Calculations on SiSeH2 (Cm) with DFT (LDA) (remark: doubtful: the cell may not be fully relaxed; without LO-TO splitting) yield a highest optical phonon frequency at Γ of 4008 cm⁻¹. With r2SCAN+U+rVV10, we obtain for CsVI3 (cesium vanadium iodide) (P6_3/mmc) (remark: without LO-TO splitting) a highest optical phonon frequency at Γ of 209 cm⁻¹. With PET-MAD-S 1.6 (machine-learned potential), we obtain for SrCaBeP2 (strontium calcium beryllium phosphide) (Cmc2_1) (remark: without LO-TO splitting) a highest optical phonon frequency at Γ of 450 cm⁻¹. With r2SCAN+U, we obtain for CsFeMo2O8 (cesium iron molybdenum oxide) (P-3) (remark: without LO-TO splitting) a highest optical phonon frequency at Γ of 965 cm⁻¹. Calculations on Mg2Zn3CdS2Se4 (P1) (-3% biaxial strain in the (100) plane) with hybrid DFT (HSE06) (remark: without LO-TO splitting) yield a highest optical phonon frequency at Γ of 369 cm⁻¹. Calculations on Ba2HgO2Br2 (C2/m) with r2SCAN+D4 (remark: without LO-TO splitting) yield a highest optical phonon frequency at Γ of 584 cm⁻¹. With DFT-PBEsol, we obtain for LaAuO2 (lanthanum gold oxide) (R-3m) (under 8 GPa) (remark: without LO-TO splitting) a highest optical phonon frequency at Γ of 687 cm⁻¹. With MACE-MPA-0 (machine-learned potential), we obtain for HfNi6Ge (hafnium nickel germanide) (P-6m2) (remark: without LO-TO splitting) a highest optical phonon frequency at Γ of 240 cm⁻¹. With DFT (r2SCAN), we obtain for AlB2-type yttrium disilicide (remark: without LO-TO splitting) a highest optical phonon frequency at Γ of 415 cm⁻¹. With SG4, we obtain for HgAg2GeTe4 (I-4) (biaxially strained by +1.5% in the (001) plane) (remark: without LO-TO splitting) a highest optical phonon frequency at Γ of 206 cm⁻¹. With r2SCAN+rVV10, we obtain for PbSe (lead(II) selenide) (Cmcm) (remark: without LO-TO splitting) a highest optical phonon frequency at Γ of 144 cm⁻¹. With MACE-MPA-0 (machine-learned potential), we obtain for Sc2B3N5 (Imm2) (remark: without LO-TO splitting) a highest optical phonon frequency at Γ of 1080 cm⁻¹.